First-principles data

Formula, Space group, Theory, Result
ZnHfO₃, No. 161, r2SCAN+D3(BJ), m_h* (harmonic average over directions) 2.806 m_0
Ti₆P₃Se₄S₂, No. 12, BEEF-vdW, density of electronic states g(E) within roughly 0.4 eV on either side of the Fermi level 0.411 states/eV per atom
ScMgAg₄, No. 65, r2SCAN, mean Sc Bader volume 11.4 Å³; mean Mg Bader volume 6.2 Å³; mean Ag Bader volume 22.8 Å³
Ti₂Ta₃Rh, No. 12, r2SCAN, Fermi-level DOS projected onto Ti 3d orbitals (per eV per Ti atom) 1.00; Fermi-level DOS projected onto Ta 5d orbitals (per eV per Ta atom) 0.82; Fermi-level DOS projected onto Rh 4d orbitals (per eV per Rh atom) 0.32